| formula | symmetry | case | functional | remark | result |
|---|---|---|---|---|---|
| In3AsS6 | No. 148 | - | r2SCAN+rVV10 | - | crystallographic density Dx 4.64 g/cm3; decomposition energy ΔEd (compound minus competing phases) 26 meV/atom; cohesive energy of the solid 3.54 eV per atom |
| YPt7 | No. 225 | - | DFT (r2SCAN) | - | first-neighbor distance r(Pt–Pt) 2.84 Å; minimum yttrium–platinum bond distance d_min 2.84 Å |
| HgAl2GeSb4 | No. 82 | - | DFT (r2SCAN) | - | E_f -0.07 eV per atom |
| (10-11)-oriented Ca2RhAl3 surface | No. 194 | top layer half a layer of Rh, then 2 Al | DFT (r2SCAN) | - | scalar surface stress ½ Tr f (positive if tensile) 0.6 N/m |
| RbLuO2 | No. 166 | electron self-trapping | DFT (r2SCAN) | no self-trapped carrier was found | trapping energy 0.00 eV |
| Ag2NiO3 | No. 164 | - | r2SCAN+U | - | compression modulus 159 GPa |
| Cr3SeI4Cl3 | P3m1 | - | r2SCAN+U+rVV10 | - | electron mass m* in the basal (ab) plane 0.99 m_e; electron effective mass along the c axis 3.9 m_e |
| SrZn2AlGe | Imm2 | - | DFT (r2SCAN) | - | CIE L* 77; a* value -2; colour coordinate b* -7; chroma C* 7 |
| Ni3Cu | No. 47 | - | DFT (r2SCAN) | - | interband ε2 at 3 eV 9.8; interband ε2 at 5 eV 4.1 |
| Fe2NiRh | Cmmm | - | DFT (r2SCAN) | - | saturation magnetization 1.84 T; Fermi-level spin polarization -67 % |
| hexagonal La(0001) grown on ZrTe(11-20) | - | - | r2SCAN+rVV10 | - | work of separation W_sep 2.06 J/m²; shortest nearest-neighbour distance across the interface 3.23 Å; contact potential difference Φ(La) − Φ(ZrTe) -0.354 eV |
| Gd5IrTe4 | No. 87 | - | r2SCAN+rVV10 | - | V/N 29.4 Å3/atom |
| ZrMoAl | Imma | - | DFT (r2SCAN) | - | compression modulus 154 GPa |
| La2Fe2S5 | No. 36 | - | hybrid DFT (HSE06) | - | calculated band-gap energy 1.85 eV |
| Pm-3m KNiF3(100) on Pm-3m SrTiO3(100) | - | - | r2SCAN+rVV10 with HSE06 band edges | - | valence band offset ΔEv (positive if lower in SrTiO3) -2.00 eV; conduction band offset ΔEc (positive if lower in SrTiO3) 0.904 eV |
| Ca6TaO8 | No. 225 | - | DFT (r2SCAN) | - | C11 210 GPa; C12 60.2 GPa; C44 71.3 GPa |
| Mn3Al9Ga | Cm | close pair | DFT (r2SCAN) | - | unit cell dimension a 12.99 Å; unit-cell parameter b 7.510 Å; lattice parameter c 7.826 Å; minimum distance between the two gallium atoms 2.736 Å |
| CaY2Si2 | No. 127 | - | DFT (r2SCAN) | - | principal EFG component Vzz at the Si site 2.91 ×10²¹ V/m²; asymmetry parameter of the electric field gradient at Si 0.23 |
| NiAs-type RhBi | P63/mmc | - | vdW-DF | - | density of states N(E) averaged over approximately EF ± 0.2 eV 0.749 states/eV per atom; mean Fermi velocity ⟨vF⟩ 5.574 10⁵ m/s |
| Ba3Zn2In4 | No. 12 | - | DFT (r2SCAN) | - | number of electrons in occupied 5p states per In atom 2.8; normalized first moment of the occupied In 5p projected density of states about EF -1.81 eV |
| Ta2WRe | Fm-3m | - | Eliashberg theory (on r2SCAN's linear response, with PBEsol's spin-orbit correction) | - | electronic heat capacity coefficient calculated with r2SCAN, after any correction for spin-orbit interaction 4.65 mJ/(mol K²); anisotropic Eliashberg Tc (r2SCAN, with any spin-orbit correction) 0.0 K; r2SCAN electron-phonon coupling constant λ including any spin-orbit correction 0.20; superconducting critical temperature Tc (isotropic Migdal–Eliashberg, r2SCAN, with any spin–orbit coupling correction) 0.0 K; product λ⟨ω²⟩ of EPC constant and mean square phonon frequency 77.2 meV²; ω_log (r2SCAN, with any SOC correction) 18.2 meV |
| NaAlNpO5 | No. 15 | - | r2SCAN+U | - | principal EFG component Vzz at the Na site 1.62 ×10²¹ V/m²; asymmetry parameter of the electric field gradient at Na 0.40; Na NQCC (absolute value) 4.07 MHz; highest Na NQR frequency 2.09 MHz; principal EFG component Vzz at the Al site -0.71 ×10²¹ V/m²; asymmetry parameter of the electric field gradient at Al 0.99 |
| TiTcPtAl | F-43m | - | DFT (r2SCAN) | - | E_hull 0.0 meV/atom; cohesive energy of the solid 6.00 eV per atom; crystallographic density Dx 10.61 g/cm3; formation enthalpy with spin-orbit coupling -0.939 eV per atom |
| Hf4InC2Te | No. 187 | - | DFT (r2SCAN) | - | unscreened free-carrier plasma energy ħω_p 3.19 eV; minimum unscreened plasma energy over polarizations 1.67 eV; lowest-energy plasmon 18.73 eV; solar absorptivity of the opaque material 47 %; light transmittance τv of a 10 nm layer 33 %; spectral width of the hyperbolic regime 0.00 eV |
| Na5YbNbP4 | No. 9 | - | DFT (r2SCAN) | - | V/N 23.7 Å3/atom |
| MoSi2 on Si(110), with segregated H | - | - | r2SCAN with HSE06 band edges | this method failed its lab check | barrier height ΦBn 0.57 eV; barrier height ΦBp 0.55 eV |
| Ca8PtAg2 | No. 12 | - | DFT (r2SCAN) | - | N(EF) 0.84 per eV per atom |
| K3OBr | No. 221 | - | r2SCAN and r2SCAN+rVV10 | - | largest ωLO among the polar modes 346 1/cm |
| amorphous silicon magnesium oxynitride (Si0.54Mg0.46O0.802N0.492) | - | - | r2SCAN+rVV10 | a learned potential made the glass | mean Z*_Mg 2.05 e; mean Z*_N -2.21 e; mean Z*_O -1.88 e; mean Z*_Si 3.06 e |
| Li2W2O7 | No. 2 | - | DFT (r2SCAN) | - | C44 32.8 GPa; C55 39.1 GPa; C66 26.1 GPa; C14 -0.3 GPa; C15 6.8 GPa; C16 -3.5 GPa |
| Nb5Cu4Ge4 | No. 87 | - | DFT (r2SCAN) | - | C16 1.1 GPa |
| NaCdAs | No. 62 | vacant sodium site (Va_Na) | r2SCAN with HSE06 band edges | - | (0/−) acceptor level above the valence band 0.02 eV; (0/−) acceptor level below the conduction band 0.22 eV |